At the DFT (r2SCAN) level, RuRh2Pd [R-3m, #166] shows a DOS at E_F of 0.94 per eV per atom.
At the DFT (r2SCAN) level, Hf4ZnP [I422, #97] shows a DOS at E_F of 0.78 per eV per atom.
At the DFT (r2SCAN) level, NiPdCuAl [F-43m, #216] shows a DOS at E_F of 0.50 per eV per atom.
At the r2SCAN+rVV10 level, K6HgO2 [P-31m, #162] shows a DOS at E_F of 0.36 per eV per atom.
At the DFT (r2SCAN) level, Sr2AuSn6 [Amm2, #38] shows a DOS at E_F of 0.36 per eV per atom.
According to DFT (r2SCAN), Y2PdPt3Si4 [P-4m2, #115] has a DOS at E_F of 0.43 per eV per atom.
According to DFT (r2SCAN), MoPd5Au2 [I4/mmm] has a DOS at E_F of 0.62 per eV per atom.
At the DFT (r2SCAN) level, NiRh4Zn5 [P4/mmm, #123] shows a DOS at E_F of 0.41 per eV per atom.